theta-MnN, +3% uniaxial strain parallel to [110] by HSE06 -> net spin moment 0.00 μB per atom
Ba2InOsO6 (space group Fm-3m, #225) by r2SCAN -> net spin moment 0.00 μB per atom
Ni2InGe (space group P21/m) by r2SCAN -> net spin moment 0.00 μB per atom
ScIn5S4 (space group P6_3/mmc, #194) by r2SCAN+rVV10 -> net spin moment 0.00 μB per atom